DFT results

crystal & symmetry & theory & energy above hull (E_hull) [meV atom⁻¹] & cohesive energy Ec [eV per atom] & ρ [g/cm³] & DFT+SOC formation energy [eV per atom] \\
\hline
Cs2PdPt2S4 & Fmmm & r2SCAN+rVV10 & 0.0 & 4.28 & 6.29 & -0.877 \\